cubic MgPdCuGa (space group F-43m) by DFT (r2SCAN) -> number of 4p electrons per gallium atom in filled states 2.9, band center ε_4p − EF of occupied Ga states -3.40 eV
cubic Co2VGe (space group Fm-3m) by DFT (r2SCAN) -> number of 4p electrons per germanium atom in filled states 3.3, band center ε_4p − EF of occupied Ge states -5.08 eV
tetragonal Ba2RhO3F (space group P4/nmm) by DFT (r2SCAN) -> number of 2p electrons per fluorine atom in filled states 5.7, centre of gravity of the occupied F 2p states with respect to the top of the valence band -5.93 eV
LaBiS (space group P4/nmm) by r2SCAN+rVV10 -> number of 5d electrons per lanthanum atom in filled states 1.8, number of 4f electrons per lanthanum atom in filled states 0.2, band center ε_4f − EF of occupied La states -2.13 eV, number of 6s electrons per bismuth atom in filled states 1.7, band center ε_6s − EF of occupied Bi states -10.83 eV, number of 6p electrons per bismuth atom in filled states 3.3